ruthenium(0001)/molybdenum trioxide (100)
functional: r²SCAN+rVV10
remark: this method failed a lab check: a work of adhesion's change between two substrates
separation work: 1.31 J/m2
metal–substrate work of adhesion Wa (not exceeding 2σ_metal): 1.31 J/m2
contact angle (CA): 126 deg

BaCaF in P4/nmm
functional: r²SCAN+rVV10
electron population outside the atomic regions per formula unit: 0.07

Ag2PO3F in C2/c, holes
functional: r²SCAN + spin-orbit coupling
remark: The undoped crystal's own electrons and holes change the coefficient by 10 μV/K or more up to 10¹⁸ per cm³ at 900 K, and the second set's often at heavier doping and lower temperature too. Those values hang on the gap, and on giving electrons and holes the same relaxation time. r2SCAN usually makes a gap too narrow. HSE06 gives these bands a gap of 2.65 eV; The holes are so heavy that they may hop rather than move in bands, which the calculation assumes
absolute Seebeck coefficient S(T = 600 K) at doping level N = 1e+18 cm⁻³: 791 uV/K
absolute Seebeck coefficient S(T = 600 K) at doping level N = 1e+19 cm⁻³: 593 uV/K
absolute Seebeck coefficient S(T = 600 K) at doping level N = 1e+20 cm⁻³: 394 uV/K
absolute Seebeck coefficient S(T = 600 K) at doping level N = 1e+21 cm⁻³: 190 uV/K

Na2SO4-V
functional: DFT-HSE06
calculated band-gap energy: 7.00 eV